First-principles data

CoSbS [P2₁3]; DFT-PBE; conventional cell volume (Z = 4): 199.6 Å³